First-principles data

With r2SCAN+rVV10, we obtain for USe₂Cl₂ (space group C2/m) an exfoliation energy (E_exf) of 14.4 meV/Å^2, a per-atom exfoliation energy of 64 meV atom⁻¹ and a monolayer E_vac − E_VBM of 5.87 eV.
Calculations on FeNb₄V₃Se₂₀ (space group Pm) with r2SCAN+rVV10 yield an exfoliation energy (E_exf) of 25.0 meV/Å^2 and an exfoliation energy per unit area without the van der Waals term of 6.43 meV/Å^2.
Calculations on Pd₂Se₃ (space group Pmmn) with r2SCAN+rVV10 yield an exfoliation energy (E_exf) of 18.3 meV/Å^2 and an exfoliation energy per unit area without the van der Waals term of 3.87 meV/Å^2.
Calculations on Mn₂VSe₃ (space group P2₁/m) with r2SCAN+rVV10 yield an exfoliation energy (E_exf) of 20.1 meV/Å^2, a per-atom exfoliation energy of 72 meV atom⁻¹, a monolayer DOS at EF of 0.22 per eV per atom, a work function of the layer of 5.37 eV and a layer thickness between outermost atomic planes of 3.72 Å.
Calculations on Hf₂PSe₂ (space group R3̄m) with r2SCAN+D4 yield an exfoliation energy (E_exf) of 15.8 meV/Å^2.
Calculations on SrHg₂Cl₆ (space group C2/m) with r2SCAN+rVV10 yield an exfoliation energy (E_exf) of 13.9 meV/Å^2, a per-atom exfoliation energy of 46 meV atom⁻¹, an exfoliation energy E_exf referenced to a more stable stacking sequence of 17.3 meV/Å^2 and a monolayer E_vac − E_VBM of 7.66 eV.
Calculations on Ge2Te3 (space group R-3) with r2SCAN+rVV10 yield an exfoliation energy (E_exf) of 17.4 meV/Å^2.
Calculations on HfSiTe₄ (space group Cmc2₁) with r2SCAN+rVV10 yield an exfoliation energy (E_exf) of 23.0 meV/Å^2, a per-atom exfoliation energy of 83 meV atom⁻¹, a monolayer E_vac − E_VBM of 4.93 eV and an electron affinity of the monolayer of 3.90 eV.
With r2SCAN+rVV10, we obtain for La₂SbI₂ (space group R3̄m) an exfoliation energy (E_exf) of 12.78 meV/Å^2.
With r2SCAN+rVV10, we obtain for rhombohedral As₂Te₃ an exfoliation energy (E_exf) of 22.4 meV/Å^2 and an exfoliation energy per unit area without the van der Waals term of 6.54 meV/Å^2.
With r2SCAN+rVV10, we obtain for ZrMo₃Te₆I₂ (space group P6₃/mmc) an exfoliation energy (E_exf) of 22.4 meV/Å^2, a monolayer ionization potential of 5.01 eV, a total magnetic moment per area of an isolated single layer of 0 μB per nm², a theoretical offset of the lowest direct gap above the band gap Eg in a free-standing single layer of 0.03 eV and a theoretical ΔEg (free-standing 1L − bulk) of 0.61 eV.
With r2SCAN+U+rVV10, we obtain for Cr₂O₅ (space group Cmcm) an exfoliation energy (E_exf) of 7.8 meV/Å^2, a per-atom exfoliation energy of 22 meV atom⁻¹, an exfoliation energy of the unrelaxed monolayer of 11.8 meV/Å^2 and an exfoliation energy E_exf referenced to a more stable stacking sequence of 15.1 meV/Å^2.
Calculations on Pd₅InSe₂ (space group I4/mmm) with r2SCAN+rVV10 yield an exfoliation energy (E_exf) of 31.1 meV/Å^2, a per-atom exfoliation energy of 62 meV atom⁻¹, a monolayer DOS at EF of 0.39 per eV per atom, a work function of the layer of 5.13 eV and a layer thickness between outermost atomic planes of 7.01 Å.
With r2SCAN+rVV10, we obtain for InGeS₃ (space group P3̄1m) an exfoliation energy (E_exf) of 15.6 meV/Å^2, a per-atom exfoliation energy of 54 meV atom⁻¹, an exfoliation energy E_exf referenced to a more stable stacking sequence of 17.2 meV/Å^2 and a monolayer E_vac − E_VBM of 6.60 eV.
Calculations on Zr₅P₂S₄ (space group R3̄m) with r2SCAN+rVV10 yield an exfoliation energy (E_exf) of 23.0 meV/Å^2, a per-atom exfoliation energy of 24 meV atom⁻¹, a monolayer DOS at EF of 0.29 per eV per atom, a work function of the layer of 5.79 eV and a layer thickness between outermost atomic planes of 15.83 Å.
With r2SCAN+rVV10, we obtain for Ba2MgPd2 (space group R-3m) an exfoliation energy (E_exf) of 25.7 meV/Å^2, a per-atom exfoliation energy of 91 meV atom⁻¹, an exfoliation energy E_exf referenced to a more stable stacking sequence of 30.5 meV/Å^2, a monolayer DOS at EF of 0.25 per eV per atom and a VB–CB overlap (monolayer) of 0.13 eV.